Computed values

The (001) surface of Sr2CaSbN in P4/mmm (ending in half a plane of Sr2N over CaSb, from the bulk band edges) was studied in HSE06, where its surface ionization energy equals 2.12 eV.
RuSc₃Si₃ in Pnma was studied in r²SCAN, where its density equals 4.44 g/cm³, its energy above competing phases equals -6 meV/atom, its cohesive energy equals 5.55 eV/atom and its states at Fermi level equals 0.44 per eV per atom.
Within r²SCAN, Mn2NbGa in P4/mmm is found to have a plasma frequency of 2.86 eV, a rms Fermi velocity of 2.81 ×10⁵ m/s, a resistivity times mean free path of 18.7 ×10⁻¹⁶ Ω m², a lowest plasma frequency of 1.53 eV, a highest plasma frequency of 3.33 eV and a resistivity times mean free path along best axis of 14.0 ×10⁻¹⁶ Ω m².
F₆GaInSn in P3 was studied in rVV10, where its hole mass (harmonic mean over directions) equals 2.046 m_e, its shear modulus (Hill average) equals 10.92 GPa, its Young's modulus (Hill average) equals 28.05 GPa, its elastic constant C11 equals 53.79 GPa and its elastic constant C12 equals 34.70 GPa.